Calculated properties

DFT-r2SCAN run on strontium platinum carbide SrPt3C (P4mm, no. 99) finished: volume of the conventional unit cell (5 atoms) = 81.37 Å³, volume per atom = 16.27 Å³
DFT-r2SCAN run on Y-Pd-Au compound Y2Pd5Au (Pbam, no. 55) finished: unit-cell volume = 278.9 Å³, number of formula units Z = 2
MACE-MPA-0+D3(BJ) (machine-learned potential) run on molybdenum tungsten sulfide Mo3WS8 (Imm2, no. 44) finished: unit cell volume = 428.7 Å³, number of formula units Z = 2
OFR2 run on ε-ZrH2 (I4/mmm) finished: cell volume (6 atoms) = 53.99 Å³
DFT-r2SCAN run on Ti-Co-Ru-Sn compound TiCoRuSn (F-43m, no. 216) finished: unit-cell volume (16 atoms) = 236.8 Å³
DFT (LDA) run on GeSnTe2 (P4/mmm, no. 123) finished: volume of the conventional unit cell = 110.7 Å³, number of formula units Z = 1
DFT-HSE06 run on potassium iodate (Pmn21, no. 31) finished: volume of the unit cell = 183.0 Å³, number of atoms in the cell = 10, volume per atom = 18.30 Å³
DFT-r2SCAN run on Sc-Zr-Cu compound Sc2ZrCu3 (P4/mmm, no. 123) finished: cell volume (6 atoms) = 102.4 Å³